Q: What does vdW-DF give for W$_2$VS$_6$ [Cm] (remark: doubtful: the average over energy may be far from the value at the Fermi level itself, and can even change the other way)?
A: The density of states within about 0.2 eV of the Fermi energy is 0.364 states/eV per atom.